Simulation summary

derived from VASP (r2SCAN) and from the RPA on formation and cohesion (on r2SCAN's orbitals) predicts that Rh2Te3 [R-3c] has an abs(ΔEf(RPA) − ΔEf(DFT)) of 0.037 eV/atom.